Calculated properties

According to EAM (force field), FePtPd3Cu3 in Pmm2, no. 25 has a cell volume (Z = 1) of 106.0 Å³.
According to PET-OMat-S (machine-learned potential), NiPdGe2 in P21/m has a unit cell volume (Z = 2) of 117.8 Å³.
At the PBEsol level, arsenopyrite-type OsAsS shows a unit-cell volume (12 atoms) of 194.6 Å³.
According to r2SCAN+rVV10, MgRhBi in F-43m, no. 216 has a cell volume V (Z = 4) of 253.8 Å³.
According to PBEsol, CsNa2BiBr6 in R3, no. 146 has a unit cell volume (hexagonal axes) of 1043 Å³ and a number of atoms in the cell of 30.
According to r2SCAN+U, Sr5Co2Fe2O11 in C2/m has a volume of the unit cell of 534.4 Å³ and a number of atoms in the cell of 40.
At the r²SCAN level, Ga3O4 in R3m, no. 160 shows a unit cell volume (hexagonal axes, Z = 12) of 982.0 Å³ and a volume per atom of 11.69 Å³.
At the PET-OMat-S (machine-learned potential) level, WPt7 in Fm-3m, no. 225 shows a unit cell volume (32 atoms) of 498.5 Å³ and a volume per atom of 15.58 Å³.
At the PBE level, SnO2 in P4_2/nmc, no. 137 shows a cell volume of 72.74 Å³ and a number of formula units Z of 2.
At the PBEsol level, Ga3AlN3P in Cm, no. 8 shows a cell volume (16 atoms) of 210.4 Å³.
According to r2SCAN+D3(BJ)+SOC, ordered Ta0.5Nb0.5Zn in P4mm, no. 99 has a unit cell volume (4 atoms) of 65.16 Å³.
At the MACE-MPA-0 (machine-learned potential) level, IrSnO4 in Cmmm, no. 65 shows a conventional cell volume of 143.5 Å³, a number of formula units Z of 2 and a volume per atom of 11.96 Å³.